First-principles data

| Formula | Space group | Case | Functional | Remark | Result |
|---|---|---|---|---|---|
| Ni3Se4 | Fd-3m, No. 227 | - | r2SCAN | - | bulk modulus K 88 GPa |
| RbLi2YCl6 | R-3 | - | r2SCAN+D3(BJ)-ATM | - | lowest q = 0 optical phonon frequency ν_opt (minus sign if imaginary) 50.02 cm-1; mean electronic dielectric constant ε∞ 2.432; zero-frequency electronic refractive index (directional average) 1.560; birefringence n∥ − n⊥ relative to the optic axis -0.086 |
| Cs2BeO2 | P21/c, No. 14 | - | r2SCAN | - | effective electron mass at 11° to the a* axis 0.39 m0; effective mass of electrons at an angle of 11° to the crystallographic c axis 0.44 m0; electron effective mass along [010] 0.45 m0 |
| CaY2S4 | Pnma | La on Ca's site, in the growth that favours it most | r2SCAN with HSE06 band edges | further charges may be stable | energy of formation for net charge +1 with the electron chemical potential at the VBM -2.39 eV; energy of formation for net charge 0 with the electron chemical potential at the VBM 0.04 eV |
| Si2CSn | Fmm2, No. 42 | - | PBEsol | - | lowest q = 0 optical phonon frequency ν_opt (minus sign if imaginary) 133.6 cm-1 |
| a-Ta0.56Nb0.44Ox | - | - | r2SCAN+rVV10 | a learned potential made the glass; this method failed its lab check; its conductivities tend to be low | thermal conductivity (Allen-Feldman, 100 K) 0.360 W/m·K; thermal conductivity (Allen-Feldman, 150 K) 0.486 W/m·K; thermal conductivity (Allen-Feldman, 200 K) 0.574 W/m·K; thermal conductivity (Allen-Feldman, 250 K) 0.637 W/m·K; thermal conductivity (Allen-Feldman, 400 K) 0.745 W/m·K; thermal conductivity (Allen-Feldman, 500 K) 0.781 W/m·K |
| C13H13ClN2O3 | P21, No. 4 | - | r2SCAN+rVV10 | - | mean atomic volume 9.7 Å³/atom |
| Hf2CoCuGe2 | P3m1 | - | r2SCAN | - | a 4.084 Å; lattice parameter c 6.470 Å; calculated density 11.10 g/cm3; average nearest-neighbour interatomic distance 2.494 Å; shortest interatomic distance d_min 2.433 Å |
| amorphous zirconium aluminum hafnium oxynitride (Zr0.63Al0.27Hf0.1O0.746N0.746) | - | - | r2SCAN | a learned potential made the glass | εs 25.0 |
| CuSCN | Pbca, No. 61 | - | PBE | - | formation energy from the elements 0.18 eV per atom |
| RbO2H2F | P-421m | - | r2SCAN | - | electron DOS effective mass 1.8 m0; effective DOS Nc (T = 300 K) 6.2e+19 per cm³; energy separation between the two lowest conduction bands 0.00 eV; hole effective mass mh* 14 m0; density of states effective mass of holes 17 m0; effective density of states at the valence band edge at 300 K 1.7e+21 per cm³ |
| Bi(SO3)F | P21/m | holes | HSE06 + spin-orbit coupling | - | Seebeck coefficient (1e+18 cm⁻³ doping, 300 K) 652 uV/K; Seebeck coefficient (1e+19 cm⁻³ doping, 300 K) 454 uV/K; Seebeck coefficient (1e+20 cm⁻³ doping, 300 K) 260 uV/K; Seebeck coefficient (1e+21 cm⁻³ doping, 300 K) 90 uV/K |
| CeTiGe | P4/nmm, No. 129 | - | r2SCAN | - | modulus of the germanium nuclear quadrupole coupling e²Qq/h 10.2 MHz; Ge NQR frequency ν_NQR (highest line) 1.71 MHz |
| CaCTeO5 | Pbca | (010) surface, ending in O over Te, from the bulk band edges | r2SCAN | - | surface EA 2.78 eV |
| HfZrMoZn | P4mm | - | r2SCAN | - | partial DOS of Hf 5d states at EF per eV and Hf atom 0.83; partial DOS of Zr 4d states at EF per eV and Zr atom 0.87; partial DOS of Mo 4d states at EF per eV and Mo atom 0.95; partial DOS of Zn 3d states at EF per eV and Zn atom 0.020 |
| YZrRuIr | P4mm, No. 99 | - | r2SCAN | - | real part of the relative permittivity at 633 nm -2.9; imaginary dielectric function ε2(633 nm) 16 |
| Sc4CoPt2Zn | R-3m | - | r2SCAN | - | mean atomic volume 17.4 Å³/atom |
| BeZnSi2P4 | I-4, No. 82 | P vacancy defect | r2SCAN with HSE06 band edges | - | number of unpaired electrons in the +1 charge state 0.00; number of unpaired electrons in the 0 charge state 1; number of unpaired electrons in the -1 charge state 0.00 |
| r-BN | - | - | r2SCAN+rVV10 and r2SCAN | - | maximum e33 over all directions 0.37 C/m2; max. longitudinal piezo coefficient d 3.3 pC/N; maximum shear piezoelectric charge constant 3.2 pC/N; magnitude of the hydrostatic piezoelectric strain constant 3.2 pC/N; largest longitudinal piezoelectric voltage constant 117 mV m/N; max. thickness-mode k² 1.5 % |
| K2AuPO4 | P21/m, No. 11 | - | r2SCAN | - | specific heat capacity at constant volume cV (T = 298 K) 0.407 J g⁻¹ K⁻¹ |
| Ni4Ir2GaSi | P-4m2, No. 115 | - | r2SCAN | - | distance between the nearest iridium and silicon atoms 2.47 Å; distance between the nearest nickel and iridium atoms 2.47 Å; closest Ni–Ni contact distance 2.49 Å; distance between the nearest nickel and gallium atoms 2.58 Å |
| Ta3PdAg | I4mm | - | r2SCAN | - | ratio of absorption cross-section to particle volume for a small sphere suspended in water at wavelengths of 400 to 700 nm 12 μm²/μm³; ratio of absorption cross-section to particle volume for a small sphere suspended in water at wavelengths of 700 to 1350 nm 4.6 μm²/μm³ |
| Y6PtBi2 | P-62m, No. 189 | - | r2SCAN+rVV10 | - | electric field gradient Vzz at Bi -6.99 ×10²¹ V/m²; EFG asymmetry parameter η at the Bi site 0.00; modulus of the bismuth nuclear quadrupole coupling e²Qq/h 71.3 MHz; Bi NQR frequency ν_NQR (highest line) 11.9 MHz |
| ScI3 | R-3c, No. 167 | - | HSE06 | - | calculated lowest direct bandgap 2.54 eV |
| C4H6ClN3O4 | P21/c, No. 14 | - | HSE06 | - | calculated lowest direct bandgap 4.25 eV; calculated electronic band gap Eg with SOC included 4.11 eV |
| V3Fe4Zn | R-3m, No. 166 | - | r2SCAN + spin-orbit coupling | - | magnetocrystalline anisotropy K 1.02 MJ/m³; MAE 0.092 meV per magnetic atom; magnetocrystalline anisotropy field μ₀H_A 4.7 T; magnetic hardness parameter 2.06; upper limit of the energy product 60 kJ/m³; spin-only saturation magnetization μ₀M_s 0.55 T |
| γ′-Ni3Al | Pm-3m, No. 221 | Fe substituting for Al, 12.5% Fe substitution | r2SCAN | - | mean density of states in a window of roughly ±0.4 eV centred on EF 0.586 states/eV per atom; spin polarisation in the vicinity of the Fermi level -52.12 %; net magnetic moment of the simulation cell (spin only) 11.8 Bohr magnetons; highest spin magnetic moment among all atomic sites 3.212 Bohr magnetons |
| AlxGa1−xSb (x = 0.875)/AlxGa1−xSb (x = 0.5625) interface, coherently strained to (001)-oriented Al0.5625Ga0.4375Sb | - | - | HSE06 + spin-orbit coupling | - | CBM of Al0.5625Ga0.4375Sb relative to Al0.875Ga0.125Sb -0.064 eV; VBM of Al0.875Ga0.125Sb relative to Al0.5625Ga0.4375Sb -0.138 eV; calculated band gap Eg of Al0.875Ga0.125Sb 1.442 eV; calculated band gap Eg of Al0.5625Ga0.4375Sb 1.239 eV |
| LaP5(010) | P21/m, No. 11 | P-terminated, with a half-occupied layer of P, a half-occupied layer of P, P and La2P2 beneath, from the bulk band edges | r2SCAN | - | surface EA 4.30 eV |
| KAgGeF6 | P312 | - | r2SCAN | - | calculated lowest direct bandgap 3.42 eV |
| Sr2La2Cu3FeO10 | Pbam, No. 55 | - | r2SCAN+U | - | formation energy from the elements -2.31 eV per atom |
| CsHgSb | R3m | - | PBEsol | without LO-TO splitting | highest phonon wavenumber at q = 0 (without LO–TO splitting) 126 cm-1 |